With r²SCAN, we obtain for the NiW/amorphous ZrO2 interface (remark: a learned potential made the glass) a work function of the separated electrode of 4.401 eV and a rigid work of separation of 2.706 J/m^2.
Calculations on the largely disordered La/amorphous HfSiO4 interface, with 2 interfacial O atoms per nm² with r²SCAN (remark: a learned potential made the glass) yield a work function of the separated electrode of 2.743 eV.
Calculations on RuSc on amorphous HfSiO4 with r²SCAN (remark: a learned potential made the glass) yield a work function of the separated electrode of 2.906 eV and a rigid work of separation of 2.598 J/m^2.
Calculations on the crystalline Cr/amorphous HfSiO4 interface, with 7 interfacial O atoms per nm² with r²SCAN (remark: a learned potential made the glass) yield a work function of the separated electrode of 5.477 eV and a rigid work of separation of 1.016 J/m^2.